Computed values

formula & space group & functional & bulk modulus [GPa] \\
\hline
Sc$_3$Y$_5$Se$_8$ & No. 166 & DFT (r2SCAN) & 85 \\
FeMgF$_6$ & No. 2 & r2SCAN+U & 29 \\
Pd3USe4 & Pm-3n & DFT (r2SCAN) & 95 \\
Ti$_2$SiMoC$_4$ & No. 156 & MACE-MPA-0 (machine-learned potential) & 169 \\
AuIr$_4$Sc$_5$ & No. 123 & DFT (r2SCAN) & 161 \\
Cu10In7 & C2/m & DFT (r2SCAN) & 103 \\
Pd$_4$Ni$_3$ & No. 166 & DFT (r2SCAN) & 182 \\
Ga$_3$YLa & No. 63 & DFT (r2SCAN) & 73 \\
HgN$_4$H$_8$Cl$_2$ & No. 12 & PET-OMat-S+D3(BJ) (machine-learned potential) & 23 \\
IrNiO$_4$ & No. 65 & r2SCAN+U & 191 \\
NiLa$_3$Si$_3$ & No. 44 & DFT (r2SCAN) & 70 \\
BiSc$_3$SeO$_5$ & No. 11 & MACE-MPA-0 (machine-learned potential) & 89 \\
ordered AgBr$_{0.75}$I$_{0.25}$ & No. 121 & DFT (LDA) & 41 \\
ordered Ta$_{0.2}$Nb$_{0.8}$Rh & No. 123 & DFT (r2SCAN) & 240 \\
InAu$_2$Sm & No. 225 & DFT (r2SCAN) & 98 \\
Heusler FeCo$_2$Si & - & DFT (r2SCAN) & 227 \\